Formula & Symmetry & Method & Result \\
\hline
NaCaSiO$_3$(OH) & No. 4 & r2SCAN shifted to the HSE06 gap & n at 589 nm along the indicatrix axis 31° from the crystallographic c axis 1.60; refractive index along the b axis at 589 nm 1.61; index of refraction at 58° to the a-axis for a wavelength of 589 nm 1.64 \\
Ag$_4$BrClF$_2$ & No. 59 & DFT-r2SCAN & energy separation ΔE to the next valence band 0.00 eV \\